With r²SCAN+rVV10, we obtain for SrMg2Bi2 (10-11) on a SiGe (110) substrate an ideal work of separation of 0.87 J m⁻², a shortest interatomic distance across the interface of 2.58 Å and an interfacial dipole shift of -1.46 eV. Calculations on Ir7 Ru1 [Fm-3m] with BLYP yield a mean atomic volume of 15.2 A^3/atom. Calculations on the interchange of one In atom and one Ta atom in double perovskite Sr2InTaO6 (charge: 0) with r2SCAN yield an antisite pair formation energy (nearby sites) of 1.16 eV. With r2SCAN, we obtain for Mn1 Rh1 Se4 Ti1 [Cm] a vib. free energy (50 K) of 28 meV atom⁻¹, a vib. free energy (100 K) of 24 meV atom⁻¹, a vib. free energy (200 K) of 4 meV atom⁻¹, a vib. free energy (298 K) of -27 meV atom⁻¹, a vib. free energy (600 K) of -166 meV atom⁻¹ and a vib. free energy (1000 K) of -410 meV atom⁻¹. With r²SCAN+rVV10, we obtain for bcc W (110) on an InAs (110) substrate (remark: this method failed a lab check: work of separation) an ideal work of separation of 2.29 J m⁻². With SevenNet-l3i5 (machine-learned potential), we obtain for Cu2 Dy1 Si2 [I4/mmm] (uniaxial strain ε = +2% along [001]) an energy relative to the unstrained structure of 2.145 meV atom⁻¹ and an applied uniaxial stress (σ > 0 for tension) of 2.208 GPa. Calculations on Ga4V2O9 [P-3c1] with r²SCAN+U yield a root-mean-square displacement of Ga along one axis at 0 K of 0.036 Å, a root-mean-square displacement of V along one axis at 0 K of 0.037 Å and a root-mean-square displacement of O along one axis at 0 K of 0.052 Å. Calculations on Hf1 Mg1 Se3 [R-3] with r²SCAN+rVV10 yield a modulus of elasticity in shear of 32 GPa and a Young's modulus E of 83 GPa.